Calculated properties

Task: estimate the PBE0 result for Li2BaCaP2 [P-3m1].
Answer: volume of the conventional unit cell 131.4 Å³ and number of formula units Z 1

Task: estimate the r²SCAN+rVV10 result for Zr2NiAsP [P6_3/mmc, no. 194].
Answer: volume of the conventional unit cell (10 atoms) 166.0 Å³

Q: What does revPBE give for tetragonal CsO2 [I4/mmm, no. 139]?
A: The volume of the conventional unit cell is 161.8 Å³ and the number of atoms in the cell is 6.

Q: What does DFT-LDA give for Re2SSe2Te [P3m1, no. 156]?
A: The volume of the conventional unit cell is 116.4 Å³ and the number of formula units Z is 1.

Task: estimate the DFT (PBE) result for sodium palladium oxide (Na2PdO3) [C2/m, no. 12].
Answer: volume of the conventional unit cell 276.5 Å³, number of atoms in the cell 24 and volume per atom 11.52 Å³

Task: estimate the DFT-LDA result for SNF3 [Pnma, no. 62].
Answer: volume of the conventional unit cell 250.4 Å³ and number of formula units Z 4

Q: What does DFT (PBE) give for Hf(CN2)2 [Pn-3m, no. 224]?
A: The volume of the conventional unit cell (14 atoms) is 417.9 Å³.

Q: What does HSE06 hybrid DFT give for ScHfRuFe intermetallic [F-43m, no. 216]?
A: The volume of the conventional unit cell is 253.7 Å³ and the number of atoms in the cell is 16.

Q: What does DFT (PBEsol) give for tin lead silicide (Sn5Pb2Si3) [Imm2, no. 44]?
A: The volume of the conventional unit cell is 615.2 Å³ and the number of formula units Z is 2.

Q: What does HISS give for LuCu2O4 [I41/a]?
A: The volume of the conventional unit cell is 293.3 Å³, the number of formula units Z is 4 and the volume per atom is 10.47 Å³.

Task: estimate the DFT (PBEsol) result for Y4HfCN4 [I4/m].
Answer: volume of the conventional unit cell 277.2 Å³, number of atoms in the cell 20 and volume per atom 13.86 Å³

Q: What does N12 give for ZnHg3S2TeSe [Imm2, no. 44]?
A: The volume of the conventional unit cell is 869.7 Å³ and the number of formula units Z is 4.

Task: estimate the HSE06 hybrid DFT result for Cd3SSe2 [P3m1, no. 156].
Answer: volume of the conventional unit cell 166.9 Å³ and number of atoms in the cell 6

Q: What does r2SCAN meta-GGA give for iron ruthenium aluminum silicide (Fe3Ru3Al4Si6) [P-4n2, no. 118]?
A: The volume of the conventional unit cell (32 atoms) is 409.6 Å³ and the volume per atom is 12.80 Å³.

Q: What does DFT (PBEsol) give for Zn5Se2Te3 [R3m, no. 160]?
A: The volume of the conventional unit cell (hexagonal axes) is 771.1 Å³ and the number of formula units Z is 3.

Q: What does DFT (PBEsol) give for antiperovskite Sr3SnO?
A: The volume of the conventional unit cell is 132.6 Å³ and the number of formula units Z is 1.

Task: estimate the r²SCAN-L result for tungsten vanadium carbide (W4VC5) [P-6m2, no. 187].
Answer: volume of the conventional unit cell (Z = 1) 103.2 Å³ and volume per atom 10.32 Å³

Q: What does r²SCAN+rVV10 give for potassium mercury plutonium selenide (KHgPuSe3) [Cmcm, no. 63]?
A: The volume of the conventional unit cell is 691.4 Å³, the number of atoms in the cell is 24 and the volume per atom is 28.81 Å³.

Q: What does r²SCAN+rVV10 give for bismuth gold selenide (BiAuSe2) [P2/m, no. 10]?
A: The volume of the conventional unit cell (Z = 4) is 417.0 Å³.

Task: estimate the HSE06 hybrid DFT result for CuHgBe2InTe5 [P1, no. 1].
Answer: volume of the conventional unit cell (Z = 1) 277.0 Å³ and volume per atom 27.70 Å³

Q: What does SevenNet-0 (machine-learned potential) give for AlBNSb [P3m1, no. 156]?
A: The volume of the conventional unit cell is 56.08 Å³ and the number of atoms in the cell is 4.

Task: estimate the HSE06 hybrid DFT result for Ir5NiCu4 intermetallic [P3m1, no. 156].
Answer: volume of the conventional unit cell 131.2 Å³ and number of formula units Z 1

Q: What does r²SCAN+D3(BJ) give for ordered InTe0.5Se0.5 [R3m, no. 160]?
A: The volume of the conventional unit cell (hexagonal axes) is 391.6 Å³ and the number of atoms in the cell is 12.

Q: What does DFT-LDA give for Ga2Al2PAs3 [Fmm2, no. 42]?
A: The volume of the conventional unit cell is 702.1 Å³ and the number of formula units Z is 4.